Calculated properties

formula; space group; theory; result
AuPd4; #69; BEEF-vdW; "unit-cell volume (20 atoms) 326.3 Å³; volume per atom 16.32 Å³"
FSSc; #129; GGA-PBEsol; "volume of the unit cell 80.18 Å³; number of formula units Z 2"
MgTe; #216; HSE06 hybrid DFT; "volume of the unit cell 270.3 Å³; number of atoms in the cell 8"
AgCu2Al; I-4m2; PET-OMat-S (machine-learned potential); "cell volume 111.7 Å³; number of atoms in the cell 8"